First-principles data

r²SCAN+D3(BJ)-ATM+SOC gives a (010) slab of La₃Bi₂Te (lanthanum bismuth telluride) (Immm) (film 9.8 angstroms in thickness) a work function Φ of 3.0 eV. r²SCAN predicts that a (100) slab of La-Sn-Bi compound La₆SnBi (P4/mmm) (terminated by 4 La over La₂SnBi) has a work function Φ of 3.0 eV. r²SCAN predicts that a (110) slab of Yb-Sn compound YbSn₃ (Pm3̄m) (terminated by 2 Sn over YbSn) has a work function Φ of 4.2 eV. r²SCAN gives a (113) slab of Li-Ni-Sn compound LiNiSn (Pmmn) (non-spin-polarized) a work function Φ of 3.8 eV. r²SCAN+rVV10 predicts that the (001) surface of Y5Te4Se4 (C2/m) has a work function Φ of 6.8 eV. r²SCAN gives the (110) surface of Ta5Sb4 (I4/m) (ending in Sb over Ta) a work function Φ of 4.0 eV. r²SCAN+rVV10 gives the (100) surface of Nb2Te3 (C2/m) a work function Φ of 4.7 eV. r²SCAN predicts that the (001) ordered Ta₀.₅Nb₀.₅Mn surface (P4/mmm) (terminated by Mn over Ta) has a work function Φ of 3.8 eV. r²SCAN+SOC predicts that the (112̄0) HfZrCN surface (P3m1) (film 6.4 angstroms in thickness) has a work function Φ of 3.5 eV. r²SCAN predicts that a (101) slab of ZrNb₂C₃ (zirconium niobium carbide) (Immm) (terminated by ZrC over NbC) has a work function Φ of 2.7 eV. r²SCAN predicts that a slab model of the (100) surface of ordered W₀.₅Mo₀.₅ (around 8 angstroms thick, outermost molybdenum swapped out for tantalum) has a work function Φ of 4.1 eV. r²SCAN predicts that a (110) slab of Ti-W-Ru compound Ti₂WRu (P4/mmm) (film 4.3 angstroms in thickness) has a work function Φ of 4.1 eV. r²SCAN predicts that the (001) surface of CaPd2Si2 (I4/mmm) (ending in Ca over Si) has a work function Φ of 2.5 eV. r²SCAN gives a (010) slab of Y-Pd-In-Al compound Y₃Pd₃InAl₂ (Amm2) (terminated by a half-occupied layer of YPdIn over Al) a work function Φ of 3.7 eV. r²SCAN+SOC gives the (110) surface of Sr3MgIn2 (P4/mmm) (11.5 Å film) a work function Φ of 2.8 eV. r²SCAN gives the (001) surface of DyRu2SiC (Cmcm) (ending in half a plane of DySi over Ru) a work function Φ of 3.3 eV.